First-principles data

| Formula | Symmetry | Method | Formation energy per atom [eV atom⁻¹] |
|---|---|---|---|
| trigonal MoCrAl2Ge2 | P3_112, trigonal | r²SCAN | -0.17 |